Calculated properties

Mg5Rh6Al (Immm) | r2SCAN | cell volume V (Z = 2): 346.6 Å³
Y2ZnSb (Amm2) | r2SCAN-L | unit-cell volume (8 atoms): 202.4 Å³ | volume per atom: 25.30 Å³
MgMnGe (P4/nmm) | PBE | cell volume V (6 atoms): 97.92 Å³
Zn2GaSbN4 (Pc) | r2SCAN+rVV10 | cell volume V: 197.6 Å³ | number of atoms in the cell: 16
BaLaO (P4/nmm) | r2SCAN | conventional cell volume (6 atoms): 235.0 Å³ | volume per atom: 39.17 Å³
Ta2Si (P-3m1) | HSE06 | unit-cell volume (Z = 1): 52.39 Å³ | volume per atom: 17.46 Å³
hexagonal diamond Si (P6_3/mmc) | r2SCAN+rVV10 | cell volume: 80.08 Å³ | number of atoms in the cell: 4
AgGaTe2 (Pmn2_1) | PET-OMat-S (machine-learned potential) | unit cell volume: 257.1 Å³ | number of formula units Z: 2 | volume per atom: 32.14 Å³
PtAuCu6 (Fm-3m) | PBEsol | unit-cell volume: 401.8 Å³ | number of atoms in the cell: 32
Ba3S2Se (P-3m1) | PET-OMat-S (machine-learned potential) | conventional cell volume (Z = 1): 209.1 Å³
P2Se3 (I2_13) | r2SCAN | unit cell volume (20 atoms): 872.2 Å³
ordered Mg0.5Zn0.5F2 (I4_1/amd) | PBE | unit cell volume (24 atoms): 256.1 Å³ | volume per atom: 10.67 Å³